Simulation summary

formula	symmetry	case	expt.	theory	result
Mn1 O5 Sr4	P3m1, No. 156	-	-	HSE	band gap by HSE06 0.94 eV
S1 Se1 U1	P4/nmm, No. 129	-	-	r²SCAN	calculated least direct gap 0.35 eV
Ce1 Rh1 Si1	P2_13, No. 198	-	-	r²SCAN	formation energy -0.99 eV/atom
C2 Ge1 Mo1 Ti2	P6_3/mmc, No. 194	-	-	anisotropic Eliashberg theory in PBEsol	superconducting temperature by anisotropic Eliashberg theory 4.9 K
Cu3 N1 Rh1	Pm-3m, No. 221	-	-	MACE-MPA-0 (machine-learned potential)	formation energy 0.31 eV/atom
Hg2 Se4 Sn1	Pmn2_1, No. 31	-	Hg2 Se4 Sn1 (thiogallate (defect chalcopyrite), I-4): density = 7.03 g/cm³ (directly measured density)	r2SCAN+rVV10	density 6.94 g/cm³; cohesive energy 2.56 eV/atom
As1 Mo2 P1	P-6m2, No. 187	-	-	GGA-PBEsol	lowest optical phonon at the zone centre (negative if imaginary) 193.7 cm⁻¹; resistivity from phonons at 300 K (in the basal plane) 14.55 μΩ cm; resistivity from phonons at 300 K (along c) 9.682 μΩ cm; electron-phonon coupling constant λ 0.274; electrons' mean free path at 300 K 9.244 nm
Mo1 N2 Sr1	P4/nmm, No. 129	-	-	r²SCAN	largest atomic moment 0.54 μB; magnetisation 0.00 T; size of the spin polarisation at Fermi level 0.0 %; lead of parallel spins over the best other order -8 meV per magnetic atom
Fe1 O3 V1	R-3, No. 148	-	-	PBEsol+U	electronic permittivity 12.14; lowest optical vibration at Γ 179 cm⁻¹; highest vibration at Γ, with the longitudinal shift 620 cm⁻¹
Hg1 S1 Se1 Zn1	R3m, No. 160	+1% [0001] uniaxial strain	-	GGA-PBEsol	energy relative to the unstrained cell 0.566 meV/atom; uniaxial stress, positive in tension 0.814 GPa
alpha-lithium aluminate	R-3m, No. 166	under uniaxial strain of -4.5% in the [0001] direction, other dimensions fixed	-	GGA-PBEsol	lowest optical phonon at the zone centre (negative if imaginary) 308.6 cm⁻¹
GeSi3O8	P312	-	-	rigid-ion Morse (force field)	volume 17.6 Å³/atom